NbNiGa (No. 216), at 300 kelvin; r²SCAN; force from third-order IFCs as % of that from second-order IFCs at classical thermal displacements 12; percent of heat-carrying phonon scattering due to four-phonon processes 6; 100 × κC/(κP + κC) 0.00
Na2AgSb (No. 63), at 300 kelvin; r2SCAN+rVV10; force from third-order IFCs as % of that from second-order IFCs at classical thermal displacements 26; percent of heat-carrying phonon scattering due to four-phonon processes 13; 100 × κC/(κP + κC) 8
AlRuO4 (No. 14), at 300 kelvin; r²SCAN; force from third-order IFCs as % of that from second-order IFCs at classical thermal displacements 13; percent of heat-carrying phonon scattering due to four-phonon processes 3; 100 × κC/(κP + κC) 1
Mn3TiS6 (No. 146), at 300 kelvin; r²SCAN; force from third-order IFCs as % of that from second-order IFCs at classical thermal displacements 21; percent of heat-carrying phonon scattering due to four-phonon processes 5; 100 × κC/(κP + κC) 13
dicalcium stannate (No. 55), at 300 kelvin; r²SCAN; force from third-order IFCs as % of that from second-order IFCs at classical thermal displacements 16; percent of heat-carrying phonon scattering due to four-phonon processes 6; 100 × κC/(κP + κC) 3
Sr2Zn2O2TeSe (No. 156), at 300 kelvin; r²SCAN; force from third-order IFCs as % of that from second-order IFCs at classical thermal displacements 22; percent of heat-carrying phonon scattering due to four-phonon processes 10; 100 × κC/(κP + κC) 2
Cs2Se3 (No. 36), at 300 kelvin; r2SCAN+rVV10; force from third-order IFCs as % of that from second-order IFCs at classical thermal displacements 28; percent of heat-carrying phonon scattering due to four-phonon processes 12; 100 × κC/(κP + κC) 17
Cs4Pa3US12 (Im-3m), at 300 K; r2SCAN+rVV10; force from third-order IFCs as % of that from second-order IFCs at classical thermal displacements 19; percent of heat-carrying phonon scattering due to four-phonon processes 17
TiFeRhGa (F-43m), at 300 K; r²SCAN; force from third-order IFCs as % of that from second-order IFCs at classical thermal displacements 12; percent of heat-carrying phonon scattering due to four-phonon processes 8; 100 × κC/(κP + κC) 1
AuAlSe2 (No. 84), at 600 kelvin; r2SCAN+rVV10; force from third-order IFCs as % of that from second-order IFCs at classical thermal displacements 29; percent of heat-carrying phonon scattering due to four-phonon processes 16; 100 × κC/(κP + κC) 9
Sm3AgSiS7 (No. 173), at 300 kelvin; r²SCAN; force from third-order IFCs as % of that from second-order IFCs at classical thermal displacements 17; percent of heat-carrying phonon scattering due to four-phonon processes 6; 100 × κC/(κP + κC) 10
Li7NbO6 (No. 146), at 300 kelvin; r²SCAN; force from third-order IFCs as % of that from second-order IFCs at classical thermal displacements 18; percent of heat-carrying phonon scattering due to four-phonon processes 8; 100 × κC/(κP + κC) 21
ZnGaAsS (No. 160), at 300 kelvin; r²SCAN; force from third-order IFCs as % of that from second-order IFCs at classical thermal displacements 17; percent of heat-carrying phonon scattering due to four-phonon processes 10; 100 × κC/(κP + κC) 1
dizinc stannate (No. 91), at 300 kelvin; r²SCAN; force from third-order IFCs as % of that from second-order IFCs at classical thermal displacements 16; percent of heat-carrying phonon scattering due to four-phonon processes 7; 100 × κC/(κP + κC) 5
MnIn2SeS3 (P1), at 300 K; r2SCAN+rVV10; force from third-order IFCs as % of that from second-order IFCs at classical thermal displacements 20; percent of heat-carrying phonon scattering due to four-phonon processes 11; 100 × κC/(κP + κC) 1
GeSi2S6 (No. 15), at 300 kelvin; r²SCAN; force from third-order IFCs as % of that from second-order IFCs at classical thermal displacements 16; percent of heat-carrying phonon scattering due to four-phonon processes 18; 100 × κC/(κP + κC) 7
La2MnO6 (C2/c), at 600 K; r2SCAN+U; force from third-order IFCs as % of that from second-order IFCs at classical thermal displacements 22; percent of heat-carrying phonon scattering due to four-phonon processes 20; 100 × κC/(κP + κC) 27
Zn2CoTeO6 (C2/c), at 600 K; r2SCAN+U; force from third-order IFCs as % of that from second-order IFCs at classical thermal displacements 21; percent of heat-carrying phonon scattering due to four-phonon processes 10; 100 × κC/(κP + κC) 10
CdZn2S3 (Cc), at 300 K; r²SCAN; force from third-order IFCs as % of that from second-order IFCs at classical thermal displacements 21; percent of heat-carrying phonon scattering due to four-phonon processes 17; 100 × κC/(κP + κC) 1
GaCr3TiSe8 (No. 160), at 600 kelvin; r²SCAN; force from third-order IFCs as % of that from second-order IFCs at classical thermal displacements 24; percent of heat-carrying phonon scattering due to four-phonon processes 6; 100 × κC/(κP + κC) 4
AgAsS (No. 62), at 300 kelvin; r²SCAN; force from third-order IFCs as % of that from second-order IFCs at classical thermal displacements 22; percent of heat-carrying phonon scattering due to four-phonon processes 27; 100 × κC/(κP + κC) 13
MgAlO(PO4) (No. 14), at 600 kelvin; r²SCAN; force from third-order IFCs as % of that from second-order IFCs at classical thermal displacements 18; percent of heat-carrying phonon scattering due to four-phonon processes 16; 100 × κC/(κP + κC) 20
calcium copper selenite (No. 15), at 300 kelvin; r²SCAN; force from third-order IFCs as % of that from second-order IFCs at classical thermal displacements 16; percent of heat-carrying phonon scattering due to four-phonon processes 8; 100 × κC/(κP + κC) 10
Ca2PtAlO6 (No. 14), at 600 kelvin; r²SCAN; force from third-order IFCs as % of that from second-order IFCs at classical thermal displacements 22; percent of heat-carrying phonon scattering due to four-phonon processes 10; 100 × κC/(κP + κC) 15